formula	symmetry	functional	result
Sc₂InS	P6₃/mmc, hexagonal	DFT (r2SCAN)	conventional cell volume 167.5 Å³; number of atoms in the cell 8
KThF₅	C2/c, monoclinic	DFT (r2SCAN)	cell volume V (28 atoms) 462.6 Å³
BiInSe₃	P2₁/m, monoclinic	DFT (r2SCAN)	conventional cell volume (10 atoms) 288.3 Å³
KSr2Hg2V3O12	I41/acd	DFT (r2SCAN)	volume of the conventional unit cell (Z = 8) 2318 Å³
CsErTa₆Cl₁₈	P3̄1c, trigonal	r²SCAN+rVV10	unit cell volume (Z = 2) 1246 Å³
CdHgSSe	P3m1, trigonal	PET-OMat-S (machine-learned potential)	cell volume 113.8 Å³; number of formula units Z 1
Cu2ZnGeSe2S2	Pmn21	r²SCANh	volume of the conventional unit cell 321.6 Å³; number of atoms in the cell 16
La₂CuAu₃In₄	P4̄m2, tetragonal	PET-MAD-S 1.6 (machine-learned potential)	unit cell volume (10 atoms) 231.6 Å³
CrPd₂Au	P4/mmm, tetragonal	PET-OMat-S (machine-learned potential)	cell volume (Z = 1) 62.38 Å³
PdBr₂F	Immm, orthorhombic	r²SCAN+rVV10	volume of the unit cell 173.1 Å³; number of atoms in the cell 8
Mg₁₀Ni₅Sc₄O₂₁	C2/m, monoclinic	hybrid DFT (HSE06)	unit cell volume 798.4 Å³; number of formula units Z 2
NbWSe₄	C2/m, monoclinic	PBE+D3(BJ)	volume of the conventional unit cell 490.1 Å³; number of atoms in the cell 24; volume per atom 20.42 Å³
La2MnIrN4	Cmmm	DFT (r2SCAN)	conventional cell volume (16 atoms) 221.0 Å³; volume per atom 13.81 Å³
HfWGaC	P-3m1	DFT (r2SCAN)	unit cell volume 116.9 Å³; number of formula units Z 2
wurtz-stannite ZnCu₂SiS₄	-	DFT-PBEsol	volume of the conventional unit cell 280.6 Å³; number of formula units Z 2
NbNi₂Cu	I4/mmm, tetragonal	MACE-MPA-0 (machine-learned potential)	volume of the unit cell 102.5 Å³; number of formula units Z 2
bismuth trichloride	Pnnm, orthorhombic	r²SCAN+D4	volume of the conventional unit cell 481.3 Å³; number of formula units Z 4
orthorhombic lanthanum scandate	Pnma, orthorhombic	DFT-PBE	volume of the conventional unit cell 270.8 Å³; number of atoms in the cell 20
WNb3Mo2C3	P3m1	DFT (r2SCAN)	cell volume (Z = 1) 119.3 Å³
Zr₂TiS₃Cl₃	P1̄, triclinic	r²SCAN+rVV10	unit cell volume (18 atoms) 392.9 Å³
HfTi₂V₆Mn₃	Immm, orthorhombic	DFT-PBEsol	unit-cell volume 318.4 Å³; number of formula units Z 2; volume per atom 13.27 Å³
MoOS	F4̄3m, cubic	DFT-PBE	unit cell volume 168.9 Å³; number of formula units Z 4; volume per atom 14.07 Å³
Pb₅Se₄Te	I4/mmm, tetragonal	DFT-PBEsol	unit-cell volume (20 atoms) 589.2 Å³
Mg3HgTe4	I-42m	DFT (r2SCAN)	conventional cell volume 546.7 Å³; number of atoms in the cell 16
Zr3Ti3CoS2	P-62m	DFT (LDA)	volume of the conventional unit cell 137.4 Å³; number of atoms in the cell 9
V₄TaC₅	I4/mmm, tetragonal	DFT (LDA)	unit cell volume 183.2 Å³; number of formula units Z 2; volume per atom 9.162 Å³
Mo₂SSe₃	P3m1, trigonal	r²SCAN+D3(BJ)	volume of the unit cell 118.6 Å³; number of formula units Z 1
HfZr₃O₈	R3̄m, rhombohedral	MACE-MPA-0+D3(BJ) (machine-learned potential)	cell volume V (hexagonal axes, 36 atoms) 400.4 Å³
ZrPdGa	Cm, monoclinic	DFT (r2SCAN)	volume of the conventional unit cell 102.4 Å³; number of atoms in the cell 6
SbO(AsO4)	P212121	DFT (r2SCAN)	volume of the conventional unit cell 398.7 Å³; number of formula units Z 4
CaC2-type barium peroxide	-	DFT (r2SCAN)	unit cell volume (Z = 2) 99.54 Å³
MnGa	P2₁3, cubic	PET-OMat-S (machine-learned potential)	cell volume V (Z = 4) 111.9 Å³